DFT results

Task: estimate the r2SCAN meta-GGA result for orthorhombic KV2SbO8 (Pnma, no. 62).
Answer: V–O nearest-neighbor distance 1.59 Å, Sb–O nearest-neighbor distance 1.96 Å and K–O nearest-neighbor distance 2.67 Å

Q: What does r2SCAN meta-GGA give for cubic Ti3Sn (Pm-3m, no. 221)?
A: The Ti–Sn nearest-neighbor distance is 2.96 Å and the distance between nearest titanium atoms is 2.96 Å.

Q: What does r2SCAN meta-GGA give for Sr2PtAgSn2 (Pmc21)?
A: The Pt–Sn nearest-neighbor distance is 2.75 Å, the Ag–Sn nearest-neighbor distance is 2.86 Å, the Sr–Ag nearest-neighbor distance is 3.27 Å and the Sr–Pt nearest-neighbor distance is 3.27 Å.

Q: What does r2SCAN meta-GGA give for monoclinic MoAl4 (Cm, no. 8)?
A: The Mo–Al nearest-neighbor distance is 2.53 Å and the distance between nearest aluminum atoms is 2.62 Å.

Q: What does r2SCAN+rVV10 give for monoclinic MnFeTe4 (C2/m, no. 12)?
A: The Fe–Te nearest-neighbor distance is 2.65 Å and the Mn–Te nearest-neighbor distance is 2.70 Å.

Q: What does r2SCAN meta-GGA give for monoclinic Mg4Ag2Ga5 (P2/m, no. 10)?
A: The Ag–Ga nearest-neighbor distance is 2.67 Å, the distance between nearest gallium atoms is 2.72 Å and the Mg–Ag nearest-neighbor distance is 2.84 Å.

Q: What does r2SCAN+rVV10 give for rhombohedral Na4HgAs2 (R-3m, no. 166)?
A: The Hg–As nearest-neighbor distance is 2.48 Å and the Na–As nearest-neighbor distance is 2.95 Å.

Q: What does r2SCAN meta-GGA give for Y2Ni3Cu4 (Fmmm)?
A: The distance between nearest nickel atoms is 2.42 Å, the distance between nearest copper atoms is 2.47 Å and the Y–Cu nearest-neighbor distance is 2.87 Å.

Q: What does r2SCAN meta-GGA give for monoclinic La8Ag2Sn (C2/m, no. 12)?
A: The La–Ag nearest-neighbor distance is 3.01 Å and the La–Sn nearest-neighbor distance is 3.40 Å.

Task: estimate the r2SCAN meta-GGA result for tetragonal YPdGa2Al4 (P4/mmm, no. 123).
Answer: distance between nearest gallium atoms 2.39 Å, Pd–Al nearest-neighbor distance 2.53 Å and Y–Ga nearest-neighbor distance 3.18 Å

Q: What does r2SCAN meta-GGA give for cubic CoRuZnGe (F-43m, no. 216)?
A: The Co–Zn nearest-neighbor distance is 2.54 Å, the Ru–Ge nearest-neighbor distance is 2.54 Å and the Ru–Zn nearest-neighbor distance is 2.54 Å.

Task: estimate the r2SCAN+rVV10 result for BeSb2F12 (P1).
Answer: Be–F nearest-neighbor distance 1.56 Å and Sb–F nearest-neighbor distance 1.85 Å